* hexagonal Ce2Co3Si (P6_3/mmc): DFT (PBE) magnetic moment 0.00 μB per formula unit
* cubic potassium hexaiodorhenate (Fm-3m): PBE0@PBE (remark: other calculations of this phase find no net moment) magnetic moment per formula unit 3.00 μB
* monoclinic TaNbMo2B4 (Pm): DFT (PBEsol) magnetic moment 0.00 μB/formula unit
* trigonal Nb3AlC2 (P-3m1): DFT-LDA total magnetic moment 0.00 μB/formula unit
* orthorhombic CrTiCN (Pmmm): DFT (PBEsol) net magnetic moment 0.00 μB/formula unit
* orthorhombic MnCr2VO8 (Cmmm): r²SCAN+U net moment 2.00 μB/formula unit
* monoclinic Na2AuCoO4 (Cm): r2SCAN meta-GGA magnetic moment 0.00 μB/formula unit
* La4InSbN (Cmcm): r²SCAN+rVV10 total spin moment 0.66 μB per formula unit